Calculated properties

Compound  Space group  Functional  Ratio of the lowest phonon gap's upper edge to its lower (1 if there is no gap) by a learned potential  Zero-point energy by a learned potential [meV per atom]  Vibrational entropy at 298 K by a learned potential [J/(mol K)]
MoIrAl3  Pnma  PET-OMat, harmonic, on a structure that the potential relaxed and DFT didn't  1  42.6  133.5